We ran r2SCAN on orthorhombic AlRu$_{2}$Sc$_{6}$ [Immm] and found that its optical reflectivity R at 450 nm is 52 %, its optical reflectivity R at 550 nm is 57 %, its optical reflectivity R at 633 nm is 58 % and its optical reflectivity R at 650 nm is 58 %.
When a missing tungsten atom next to a nitrogen-on-sulfur substitution in tungstenite (tungsten disulfide) [P6$_{3}$/mmc] is calculated with HSE06, the binding energy E$_{b}$ (p-type limit, E$_{F}$ = E$_{v}$, isolated defects minus complex) is -0.02 eV, the binding energy E$_{b}$ (E$_{F}$ = E$_{v}$ + E$_{g}$/2, isolated defects minus complex) is -0.50 eV and the binding energy E$_{b}$ (neutral pair from neutral constituents, isolated defects minus complex) is -0.02 eV.
We ran r2SCAN on tetragonal VTi$_{2}$B$_{2}$ [P4/mbm] and found that its Ti 3d contribution to N(E$_{F}$) in states per eV per Ti atom is 0.71, its V 3d contribution to N(E$_{F}$) in states per eV per V atom is 0.84 and its B 2p contribution to N(E$_{F}$) in states per eV per B atom is 0.11.
We ran TM on Hf2ZrTaSi2 [Fmm2] and found that its enthalpy of formation is -0.82 eV per atom.